{"formula": "Rh2Cm5O12", "sg": "C2/m", "xc": "DFT-r2SCAN", "Vzz(Rh) [×10²¹ V/m²]": 5.73, "ηQ(Rh)": 0.34}
{"formula": "Al2InAs3", "sg": "Cmc21", "case": "+1.5% uniaxial strain along [001]", "xc": "MACE-MPA-0 (machine-learned potential)", "strain energy [meV per atom]": 2.009, "uniaxial stress (tension positive) [GPa]": 1.693}
{"formula": "Fm-3m BaF2(111) on Pnma GaO2H(100), fit 2", "xc": "r2SCAN+rVV10 with HSE06 band edges", "valence band offset (BaF₂ relative to GaO₂H) [eV]": -1.76, "conduction band offset (BaF₂ relative to GaO₂H) [eV]": 1.55}
{"formula": "Na2MgAs2", "sg": "P4/mbm", "xc": "r2SCAN+rVV10", "mass density [g/cm^3]": 3.30, "cohesive energy Ec [eV per atom]": 2.58, "DOS at the Fermi level [per eV per atom]": 0.092}
{"formula": "Sc₈IrGa₂", "sg": "C2/m", "xc": "DFT-r2SCAN", "Fermi-level DOS including spin-orbit effects [per eV per atom]": 0.45}
{"formula": "2H-MoS₂", "sg": "P6₃/mmc", "xc": "r2SCAN+rVV10", "unsigned quadrupole coupling constant (QCC) of S [MHz]": 9.22, "highest S NQR frequency [MHz]": 4.61}
{"formula": "HfPdPtCu", "sg": "I4̄m2", "xc": "DFT-r2SCAN", "real relative permittivity (n² − k²) at 633 nm": 5.0, "imaginary part of the dielectric constant at a wavelength of 633 nm": 24}
{"formula": "TmCr₄Al₈", "sg": "I4/mmm", "xc": "DFT-r2SCAN", "shear modulus G [GPa]": 86.5, "Young modulus [GPa]": 201, "ν": 0.16, "mass density [g/cm^3]": 4.72, "B [GPa]": 98.4, "AU": 0.07}
{"formula": "Sr₂Sn", "sg": "Pnma", "xc": "HSEsol", "calculated E_gap [eV]": 0.58}
{"formula": "MgZrSb2", "sg": "P-3m1", "xc": "r2SCAN+rVV10", "Zr 4d partial density of states at the Fermi level per eV per Zr atom": 0.72, "Sb 5s partial density of states at the Fermi level per eV per Sb atom": 0.010, "Sb 5p partial density of states at the Fermi level per eV per Sb atom": 0.22}
{"formula": "ordered Cd₀.₂₅Zn₀.₇₅Se", "sg": "P3m1", "xc": "PET-MAD-S 1.6 (machine-learned potential)", "mean atomic volume [Å^3/atom]": 24.2}
{"formula": "YbGa₅", "sg": "I4/mmm", "xc": "r2SCAN with spin–orbit coupling", "remark": "The undoped crystal's own electrons and holes change the coefficient by 10 μV/K or more up to 10²¹ per cm³ at 300 K, up to 10²¹ at 600 K and up to 10²¹ at 900 K, and the second set's often at heavier doping and lower temperature too. Those values, of which some even have their sign reversed, hang on the overlap, and on giving electrons and holes the same relaxation time. r2SCAN can close a real gap", "thermoelectric power of the undoped crystal parallel to the a axis at 300 K [uV/K]": -27, "thermoelectric power of the undoped crystal parallel to the a axis at 600 K [uV/K]": -32, "thermoelectric power of the undoped crystal parallel to the a axis at 900 K [uV/K]": -29, "intrinsic Seebeck coefficient along the c axis at 300 K [uV/K]": -22, "intrinsic Seebeck coefficient along the c axis at 600 K [uV/K]": -34, "intrinsic Seebeck coefficient along the c axis at 900 K [uV/K]": -37}
{"formula": "Ga₂Te₃", "sg": "Cc", "xc": "r2SCAN with spin–orbit coupling", "remark": "The undoped crystal's own electrons and holes change the coefficient by 10 μV/K or more up to 10¹⁸ per cm³ at 900 K, and the second set's often at heavier doping and lower temperature too. Those values hang on the gap, and on giving electrons and holes the same relaxation time. r2SCAN usually makes a gap too narrow. HSE06 gives these bands a gap of 1.15 eV", "intrinsic carrier conc. (T = 600 K) [cm^-3]": 1.6e+16, "intrinsic carrier conc. (T = 900 K) [cm^-3]": 5.3e+17}
{"formula": "Ba₇In₄HfTa₄O₂₄", "sg": "R3m", "xc": "DFT-r2SCAN", "formation energy per atom [eV per atom]": -2.99}
{"formula": "BaSrMgSn", "sg": "F4̄3m", "xc": "DFT-r2SCAN", "real relative permittivity (n² − k²) at 633 nm": 1.4, "imaginary part of the dielectric constant at a wavelength of 633 nm": 20}
{"formula": "Cr₂Co₅Ni₄", "sg": "C2/m", "xc": "DFT-r2SCAN", "Cr 3d partial density of states at the Fermi level per eV per Cr atom": 1.02, "Co 3d partial density of states at the Fermi level per eV per Co atom": 0.83, "Ni 3d partial density of states at the Fermi level per eV per Ni atom": 0.63}
{"formula": "Zr3(AsO4)4(O2)2", "sg": "P-1", "xc": "DFT-r2SCAN", "shear modulus G [GPa]": 19.3, "Young modulus [GPa]": 49.1, "ν": 0.27, "mass density [g/cm^3]": 3.42, "B [GPa]": 28.0, "AU": 3.6}
{"formula": "V₃Co₂₀B₆", "sg": "Fm3̄m", "xc": "DFT-r2SCAN", "centroid of the V-projected phonon DOS [cm-1]": 198, "centroid of the Co-projected phonon DOS [cm-1]": 231, "centroid of the B-projected phonon DOS [cm-1]": 523}
{"formula": "Ba₇YW₈O₃₂(100) surface", "sg": "C2", "xc": "DFT-r2SCAN", "surface energy σ [J/m²]": 1.53}
{"formula": "Ba₂DyReO₆", "sg": "Fm3̄m", "xc": "DFT-r2SCAN", "elastic tensor component C11 [GPa]": 269, "elastic tensor component C12 [GPa]": 101, "elastic tensor component C44 [GPa]": 62.3}
{"formula": "ekanite (Ca₂ThSi₈O₂₀)", "case": "Er-on-Ca substitution, at the defect's most favorable μ limit", "xc": "r2SCAN with HSE06 band edges", "defect formation energy with EF halfway between the VBM and CBM [eV]": -0.55}
{"formula": "TiO₂", "sg": "Cmce", "xc": "DFT-r2SCAN", "formation energy per atom [eV per atom]": -3.30, "experiment": "TiO2 (rutile, P42/mnm): formation enthalpy -945 kJ/mol (298.15 K)"}
{"formula": "Zr₃Au₂Al", "sg": "Fd3̄m", "xc": "DFT-r2SCAN", "elastic tensor component C11 [GPa]": 175, "elastic tensor component C12 [GPa]": 110, "elastic tensor component C44 [GPa]": 57.1}
{"formula": "MgAl₂GeN₄", "sg": "I4̄2m", "xc": "DFT-PBEsol", "lowest zone-center optical phonon frequency (negative if imaginary) [cm-1]": 279.1, "average high-frequency dielectric constant": 4.864, "static refractive index n(0) averaged over directions": 2.205, "double refraction (ne − no)": 0.051}
{"formula": "LiCaBi", "sg": "P6̄2m", "xc": "r2SCAN+rVV10", "energy separation ΔE to the next valence band [eV]": 0.00}
{"formula": "Ti₃Cu₃Sb₄", "sg": "R3m", "xc": "r2SCAN+rVV10", "remark": "the magnetic order is undecided", "max. atomic moment [Bohr magnetons]": 0.77, "net magnetization [T]": 0.07, "magnitude of the spin polarisation P at the Fermi energy [%]": 33, "min(E_non-FM) − EFM [meV per magnetic atom]": 1}
{"formula": "Cu₂ZnSiSe₂S₂(110) surface", "sg": "C2", "xc": "DFT-r2SCAN", "surface energy σ [J/m²]": 0.45}
{"formula": "In₂Te", "sg": "R3̄m", "xc": "DFT-HSE06", "mean atomic volume [Å^3/atom]": 32.1}
{"formula": "U₂Co₃Ge", "sg": "P6₃/mmc", "xc": "DFT-r2SCAN", "net magnetic moment μ [μ_B/atom]": 0.00}
{"formula": "SnSi4Ge2C", "sg": "Cm", "case": "-4.5% biaxial strain in the (001) plane", "xc": "GFN1-xTB (tight binding)", "mean atomic volume [Å^3/atom]": 19.3}
{"formula": "YCoGa", "sg": "Pnma", "xc": "DFT-r2SCAN", "max. atomic moment [Bohr magnetons]": 1.48, "net magnetization [T]": 0.00, "magnitude of the spin polarisation P at the Fermi energy [%]": 0.00, "min(E_non-FM) − EFM [meV per magnetic atom]": -90}
{"formula": "TiN(100) [Fm3̄m] on top of BeO(101̄0) [P6₃mc]", "xc": "r2SCAN+rVV10", "shortest interfacial contact distance [Å]": 2.02, "dipole potential step across the interface [eV]": -0.517}